{"compound": "triclinic MnKSe2", "space_group": "P-1, no. 2", "method": "r2SCAN+rVV10", "ΔE_hull [meV/atom]": 84, "cohesive energy (E_coh) [eV per atom]": 3.45, "mass density [g/cm3]": 3.66}
{"compound": "tetragonal Cu2Rh5Cr", "space_group": "I4/mmm, no. 139", "method": "r2SCAN", "Cr local moment [Bohr magnetons]": 2.53, "Cu local moment [Bohr magnetons]": -0.05}
{"compound": "trigonal La2O2S(0001)/cubic Ge(111)", "method": "r2SCAN+rVV10 with HSE06 band edges", "valence band discontinuity ΔEv (positive if higher in La2O2S) [eV]": -2.76, "conduction band discontinuity ΔEc (positive if higher in La2O2S) [eV]": 0.650}
{"compound": "β-manganese orthogermanate", "method": "r2SCAN+U", "n(O 2p) per atom summed over filled states": 5.2, "band center ε_2p − E_VBM of occupied O states [eV]": -4.66}
{"compound": "monoclinic gallium(III) telluride", "space_group": "Cc, no. 9", "system": "antimony incorporated on the tellurium sublattice", "method": "the study of a defect (r2SCAN+rVV10, along one configuration coordinate)", "Huang–Rhys parameter S of the defect center": 17.8, "width of the acceptor-related luminescence band at room temperature [eV]": 0.28}
{"compound": "tetragonal MgCu2SiS4", "space_group": "I-42m, no. 121", "system": "vacancy on the copper sublattice", "method": "DD-RSH-CAM", "acceptor ionization energy (0/-) [eV]": 0.98, "(0/-) level's depth below the conduction band minimum [eV]": 2.76}
{"compound": "triclinic C17H10FN3O2", "space_group": "P-1, no. 2", "method": "r2SCAN+rVV10 shifted to the HSE06 gap", "direct optical absorption onset E_onset at 1 μm⁻¹ [eV]": 3.11, "computed absorption onset relative to the band gap [eV]": 0.00, "direct optical absorption onset E_onset at 10 μm⁻¹ [eV]": 3.16, "direct contribution to the absorption coefficient at 589 nm [per μm]": 0.00, "ideal solar cell efficiency for a 0.5 μm thick absorber with direct absorption only [%]": 3.4}
{"compound": "Ca2BiAlO6", "space_group": "P21/c", "system": "at 600 K", "method": "r2SCAN", "phonon thermal conductivity (κph) [W/m-K]": 2.5, "isotopically pure lattice thermal conductivity [W/m-K]": 2.5, "κ_lat (grain size 100 nm) [W/m-K]": 2.2, "lattice thermal diffusivity αL [mm²/s]": 0.75, "CV/V [MJ/(m³ K)]": 3.30, "anharmonic phonon linewidth as a percentage of phonon frequency (weighted by heat capacity)": 5.3}
{"compound": "rhombohedral InY3O6", "space_group": "R-3, no. 148", "method": "r2SCAN", "∂Eg/∂p [meV/GPa]": 38.4, "computed ∂Eg/∂(ln V) [eV]": -5.85, "computed V(∂Eg^dir/∂V) [eV]": -5.81, "bulk modulus −V(∂P/∂V) [GPa]": 153}
{"compound": "rhombohedral Sr6P3N", "space_group": "R-3, no. 148", "system": "at 600 K", "method": "r2SCAN+rVV10", "frequency at which the normalised accumulated lattice thermal conductivity for 100 nm crystallites reaches 50% [cm⁻¹]": 38, "frequency at which the normalised accumulated lattice thermal conductivity for 100 nm crystallites reaches 90% [cm⁻¹]": 97}
{"compound": "orthorhombic AgHf2N", "space_group": "Cmcm, no. 63", "method": "r2SCAN", "n(Hf 5d) per atom summed over filled states": 2.8, "barycentre of the filled part of the Hf 5d band referenced to the Fermi energy [eV]": -2.93, "n(Ag 4d) per atom summed over filled states": 9.7, "barycentre of the filled part of the Ag 4d band referenced to the Fermi energy [eV]": -5.27, "n(N 2p) per atom summed over filled states": 4.0, "barycentre of the filled part of the N 2p band referenced to the Fermi energy [eV]": -5.75}
{"compound": "monoclinic Zn2Ge2AsP3", "space_group": "C2, no. 5", "system": "at 600 K", "method": "r2SCAN", "frequency ω at which the normalized cumulative κL reaches 50% [cm⁻¹]": 49, "frequency ω at which the normalized cumulative κL reaches 90% [cm⁻¹]": 106}
{"compound": "monoclinic Cu2CeK2Se4", "space_group": "C2/m, no. 12", "method": "HSE06", "computed minimum direct band gap [eV]": 1.29, "computed fundamental gap including spin–orbit effects [eV]": 0.97, "computed smallest direct gap including spin–orbit coupling (SOC) [eV]": 1.18}
{"compound": "orthorhombic MoPaSc2O8", "space_group": "Cmmm, no. 65", "method": "r2SCAN shifted to the HSE06 gap", "a-axis refractive index at 589 nm": 2.39, "index of refraction for b-polarized light (589 nm)": 2.26, "refractive index nc at 589 nm": 2.34}
{"compound": "Y8GaP3Te4", "space_group": "R-3m", "method": "r2SCAN+rVV10", "ΔEf [eV per atom]": -1.66}
{"compound": "orthorhombic Pt2Y3Si2", "space_group": "Cmcm, no. 63", "method": "r2SCAN", "n(Y 4d) per atom summed over filled states": 2.1, "barycentre of the filled part of the Y 4d band referenced to the Fermi energy [eV]": -2.47, "n(Pt 5d) per atom summed over filled states": 8.9, "barycentre of the filled part of the Pt 5d band referenced to the Fermi energy [eV]": -4.04, "n(Si 3p) per atom summed over filled states": 3.1, "barycentre of the filled part of the Si 3p band referenced to the Fermi energy [eV]": -3.31}